tribarium tungstate (Ba3WO6) (space group Fm-3m) was studied in HSE06, where its calculated direct gap E_g^dir equals 4.13 eV and its calculated band gap including spin-orbit coupling equals 4.08 eV.
Ga14AlTiO24 (space group P1) was studied in r2SCAN, where its bulk modulus equals 181 GPa.
Within r2SCAN, Li6UO6 (space group R-3m) (+3% biaxial strain in the (0001) plane, other dimensions held) is found to have a lowest q = 0 optical phonon frequency ν_opt (minus sign if imaginary) of 88.31 cm-1, a relative permittivity ε_r (electronic contribution, averaged over directions) of 3.008, a n_avg (long-wavelength limit, mean over directions) of 1.734 and a Δn (n_e − n_o) of -0.076.
Ca2Rh5Ga4 (space group Fmmm) was studied in r2SCAN, where its Ca 3d partial density of states at the Fermi level per eV per Ca atom equals 0.18, its Rh 4d partial density of states at the Fermi level per eV per Rh atom equals 0.65, its Ga 4s partial density of states at the Fermi level per eV per Ga atom equals 0.052 and its Ga 4p partial density of states at the Fermi level per eV per Ga atom equals 0.43.
Within r2SCAN, NbNi4Zn (space group F-43m) is found to have a mean Bader basin volume V_Bader of Nb of 13.6 Å^3, a mean Bader basin volume V_Bader of Ni of 11.7 Å^3 and a mean Bader basin volume V_Bader of Zn of 12.2 Å^3.
Interstitial H (H_{i}) in Ag5(PO4)Se (space group P4/nmm) (at the allowed chemical potentials that minimize its formation energy) was studied in r2SCAN with HSE06 band edges, where its formation energy E_f of the defect with charge +1 for a Fermi level at the top of the valence band equals 0.06 eV, its formation energy E_f of the defect with charge 0 for a Fermi level at the top of the valence band equals 1.39 eV and its formation energy E_f of the defect with charge -1 for a Fermi level at the top of the valence band equals 3.30 eV.
Within HSE12s, HfTe (space group I41md) is found to have a calculated E_g of 0.00 eV.
CdTe/Zn0.25Mg0.75Te on Zn0.25Mg0.75Te(001) was studied in HSE06 with spin–orbit coupling, where its band offset CBM(Zn0.25Mg0.75Te) − CBM(CdTe) equals 0.783 eV, its band offset VBM(CdTe) − VBM(Zn0.25Mg0.75Te) equals 0.597 eV, its calculated E_g(CdTe) equals 1.24 eV and its calculated E_g(Zn0.25Mg0.75Te) equals 2.62 eV.
Within AMSET (on r2SCAN's bands), SnGe2N4 (space group R-3m) (wavelength: 355, thickness: 2000, diameter: 50, bias: 3, gap: HSE06, bands: semilocal) is found to have an electron mobility (μ_e) in the PD of 871.8 cm²/(V s) and a μ_h (photodiode) of 44.1 cm²/(V s).
CuSc5S4 (space group C2/m) was studied in r2SCAN, where its unscreened plasma energy of the conduction electrons equals 2.60 eV, its smallest eigenvalue of the unscreened plasma frequency tensor equals 2.30 eV, its lowest plasmon frequency equals 12.21 eV, its −Re(ε)/Im(ε) at a wavelength of 633 nm equals 0.66, its α_s (opaque sample) equals 45 % and its visible light transmittance of a 10 nm film equals 51 %.
Sc2Mg2Hf3 (space group Cmmm) was studied in r2SCAN, where its Sc 3d partial density of states at the Fermi level per eV per Sc atom equals 1.59 and its Hf 5d partial density of states at the Fermi level per eV per Hf atom equals 0.96.
Within r2SCAN+rVV10, Tl2ZrI2Br4 (space group C2/m) is found to have a DOS effective mass m_d* of the conduction band of 2.9 m₀, an effective conduction band density of states (300 K) of 1.2e+20 cm⁻³, a CB1–CB2 separation of 0.00 eV, a m_h* of 1.6 m₀, a hole DOS effective mass of 5.0 m₀ and a N_v at 300 K of 2.8e+20 cm⁻³.
Within r2SCAN, Ca2RuOsO6 (space group P21/m) is found to have a plasma frequency ω_p of 1.74 eV, a √⟨v_F²⟩ of 3.58 ×10⁵ m/s, a ρ·λ of 63.1 ×10⁻¹⁶ Ω m², a plasma frequency along the direction where it is lowest of 0.77 eV, a highest plasma frequency ω_p in any direction of 2.75 eV and a ρ_0λ along the best axis of 26.6 ×10⁻¹⁶ Ω m².
Within r2SCAN, Ca3Ni2Ga4 (space group C2/m) (remark: metallic, and in good metals electrons carry most of the heat) is found to have a ratio of bulk to shear moduli (K/G) of 1.88, a longitudinal speed of sound of 4.75 km/s, a transverse wave speed c_T of 2.65 km/s, an average acoustic velocity of 2.95 km/s, a Debye temp. of 322 K and a minimum phonon thermal conductivity of 0.75 W m⁻¹ K⁻¹.
NaSrAlF6 (space group Pna21) was studied in r2SCAN, where its average partial charge on sodium by Bader partitioning equals 0.91 e, its average partial charge on strontium by Bader partitioning equals 1.76 e, its average partial charge on aluminum by Bader partitioning equals 2.63 e and its average partial charge on fluorine by Bader partitioning equals -0.88 e.
La6Al2Sn (space group Immm) was studied in r2SCAN, where its mean atomic volume equals 33.2 A^3/atom.